Computed values

formula & space group & theory & result \\
\hline
BeCd4Te5 & I-4 & mBEEF & volume of the unit cell (20 atoms) 645.1 Å³ \\
GaInSb2 & C2/m & GGA-PBE & conventional cell volume 209.1 Å³; number of formula units Z 2 \\